Np2PuS6 (Immm) by r2SCAN => effective density of valence states at 300 K 3.2e+19 per cm³, distance to the next valence band of its spin 0.37 eV, distance to the valence top of the other spin 0.46 eV